AlSnS2 [R-3m], (11-20) surface, 5.2 Å film; DFT-PBEsol; surface energy: 0.68 J/m2
Al2Sn4O11 [P-1]; Boltzmann equation in r2SCAN+rVV10; share of the lattice thermal conductivity that is tunnelling between modes at 300 K by the Boltzmann equation in r2SCAN: 2.00 %; ratio of the best direction's lattice thermal conductivity to the worst's at 300 K by the Boltzmann equation in r2SCAN: 1.51; lattice thermal conductivity in its worst direction at 300 K by the Boltzmann equation in r2SCAN: 10.96 W/(m K); mean width of the phonons, as a share of their frequency, at 300 K by the Boltzmann equation in r2SCAN: 0.90 %; mean lattice thermal conductivity in r2SCAN with dispersion forces at 300 K: 14.17 W/(m K)
RbCuAuBr6 [P1]; r2SCAN+rVV10; sizes of spin moments (with spin-orbit coupling, Cu): 0.48 μB; net spin moment (with spin-orbit coupling): 0.99 μB per formula unit
Na2AuNpO6 [C2/m]; DFT-r2SCAN; electron density of states mass: 5.8 m_e; effective density of conduction states at 300 K: 3.5e+20 per cm³; distance to the next conduction band: 0.00 eV; hole mass: 2.2 m_e; hole density of states mass: 5.3 m_e; effective density of valence states at 300 K: 3e+20 per cm³
Sc6Cu2Ga [Immm]; DFT-r2SCAN; volume: 20.3 Å³/atom
interface between TaV2 and 6H-SiC(0001); DFT-r2SCAN; interface energy: 0.37 J/m²
C7H6Cl2O3S [P-1]; r2SCAN+rVV10; field gradient Vzz (S): -26.2 ×10²¹ V/m²; field gradient's asymmetry (S): 0.67; quadrupole coupling size (S): 43.9 MHz; highest NQR line (S): 23.6 MHz
Y8InAl2 [Immm]; DFT-r2SCAN; volume: 28.6 Å³/atom